Simulation summary

* HoO12P4Rb (P2_1/c): DFT (r2SCAN) cell volume V 954.0 Å³, number of atoms in the cell 72
* Br6Cs2KY (Fm-3m): PET-OMAD-S+D3(BJ) (machine-learned potential) unit cell volume 1495 Å³, number of atoms in the cell 40
* CrO5V2 (Cc): r²SCAN+U cell volume (32 atoms) 325.1 Å³, volume per atom 10.16 Å³
* ordered Hg0.5Cd0.5S0.5Te0.5 (R3m): DFT-PBEsol cell volume (hexagonal axes) 356.0 Å³, number of atoms in the cell 12, volume per atom 29.66 Å³
* ordered MgS0.5Se0.5 (P-4m2): DFT-PBE cell volume 99.61 Å³, number of atoms in the cell 4
* K3RbCdP2 (R3m): DFT (r2SCAN) cell volume V (hexagonal axes) 783.8 Å³, number of atoms in the cell 21
* AlNb6V (Cmmm): DFT-PBEsol volume of the conventional unit cell 267.5 Å³, number of atoms in the cell 16
* dimagnesium silicide (Fm-3m): DFT-PBEsol unit cell volume 253.0 Å³, number of atoms in the cell 12, volume per atom 21.08 Å³
* RuV (P4/mmm): HISS+SOC conventional cell volume 26.19 Å³, number of atoms in the cell 2
* CaCu5-type lanthanum pentanickel: DFT-PBEsol volume of the unit cell 82.04 Å³, number of formula units Z 1
* Si4TaTi3 (Pmmm): DFT (LDA) unit cell volume (8 atoms) 113.7 Å³
* I5YYb (P-3): r²SCAN+rVV10 conventional cell volume 1719 Å³, number of formula units Z 6
* AsBi4Sb3 (R3m): DFT-PBEsol volume of the conventional unit cell (hexagonal axes) 751.9 Å³, number of formula units Z 3
* Hf3TaCu4 (P4/mmm): MACE-MPA-0 (machine-learned potential) unit cell volume 130.5 Å³, number of atoms in the cell 8, volume per atom 16.32 Å³
* In2SSb (P4/mmm): DFT (r2SCAN) volume of the unit cell (Z = 1) 101.1 Å³
* Br6K3Sb (Fm-3m): PET-OMat-S (machine-learned potential) unit cell volume (Z = 4) 1670 Å³
* Co3MoRu3Ti (P-4m2): BLYP unit-cell volume 108.1 Å³, number of formula units Z 1, volume per atom 13.52 Å³
* AsCrCuO5 (C2/c): DFT (r2SCAN) unit cell volume 356.8 Å³, number of formula units Z 4
* PtSTe (P-6m2): DFT (LDA) volume of the conventional unit cell (6 atoms) 120.7 Å³
* PdSi (P4/nmm): OFR2 unit-cell volume 56.47 Å³, number of atoms in the cell 4
* BiBr6CsSn (P-31c): DFT (r2SCAN) volume of the conventional unit cell 797.4 Å³, number of formula units Z 2
* MnAuSb (F-43m): DFT (r2SCAN) (remark: not the ground state) conventional cell volume (Z = 4) 266.7 Å³
* Co3Ru3TaTi (P4mm): hybrid DFT (HSE06) unit cell volume 101.6 Å³, number of formula units Z 1
* O6SnSr2Zr (P4/mcc): DFT-PBE cell volume (Z = 2) 278.8 Å³
* Ba4Li3AgCu4As8 (I-42m): SevenNet-0 (machine-learned potential) cell volume (Z = 2) 856.7 Å³
* PS2 (C2): HSE06+D3 unit cell volume 581.8 Å³, number of formula units Z 8
* Ge2Ru3 (P-3m1): hybrid DFT (HSE06) volume of the unit cell (5 atoms) 73.94 Å³
* beta-PbO2 (P42/mnm): DFT-PBEsol unit-cell volume 85.35 Å³, number of atoms in the cell 6, volume per atom 14.23 Å³
* CSiSn2 (P3m1): DFT (r2SCAN) cell volume (Z = 2) 156.2 Å³
* C3Ti2V (I4/mmm): DFT-PBE unit cell volume (Z = 2) 116.9 Å³, volume per atom 9.740 Å³
* Al12MoNbTi2 (Pmmm): DFT-PBEsol cell volume 246.1 Å³, number of formula units Z 1
* B3Mo3Ni (Cmcm): DFT (r2SCAN) unit cell volume (Z = 4) 286.7 Å³